DFT results

According to r2SCAN meta-GGA, BaCu2O3 (Cmmm) has a vibrational free energy (50 K) of 50 meV/atom, a vibrational free energy (100 K) of 48 meV/atom, a vibrational free energy (200 K) of 35 meV/atom, a vibrational free energy (298 K) of 12 meV/atom, a vibrational free energy (600 K) of -94 meV/atom and a vibrational free energy (1000 K) of -293 meV/atom.
According to r2SCAN+rVV10, MgCd7Te8 (F-43m) has a vibrational free energy (50 K) of 18 meV/atom, a vibrational free energy (100 K) of 10 meV/atom, a vibrational free energy (200 K) of -21 meV/atom, a vibrational free energy (298 K) of -64 meV/atom, a vibrational free energy (600 K) of -239 meV/atom and a vibrational free energy (1000 K) of -531 meV/atom.
According to r2SCAN meta-GGA, FeAl6 (Cmcm) has a vibrational free energy (50 K) of 48 meV/atom, a vibrational free energy (100 K) of 46 meV/atom, a vibrational free energy (200 K) of 36 meV/atom, a vibrational free energy (298 K) of 16 meV/atom, a vibrational free energy (600 K) of -84 meV/atom and a vibrational free energy (1000 K) of -275 meV/atom.
At the r2SCAN+rVV10 level, Sr2SiSe4 (Ama2) shows a vibrational free energy (50 K) of 29 meV/atom, a vibrational free energy (100 K) of 23 meV/atom, a vibrational free energy (200 K) of -1 meV/atom, a vibrational free energy (298 K) of -35 meV/atom, a vibrational free energy (600 K) of -184 meV/atom and a vibrational free energy (1000 K) of -440 meV/atom.
At the r2SCAN meta-GGA level, LiNb3O8 (lithium triniobate) (Cm) shows a vibrational free energy (50 K) of 69 meV/atom, a vibrational free energy (100 K) of 68 meV/atom, a vibrational free energy (200 K) of 58 meV/atom, a vibrational free energy (298 K) of 42 meV/atom, a vibrational free energy (600 K) of -44 meV/atom and a vibrational free energy (1000 K) of -213 meV/atom.
According to r2SCAN+rVV10, RbGdS2 (R-3m) has a vibrational free energy (50 K) of 28 meV/atom, a vibrational free energy (100 K) of 24 meV/atom, a vibrational free energy (200 K) of 2 meV/atom, a vibrational free energy (298 K) of -30 meV/atom, a vibrational free energy (600 K) of -172 meV/atom and a vibrational free energy (1000 K) of -420 meV/atom.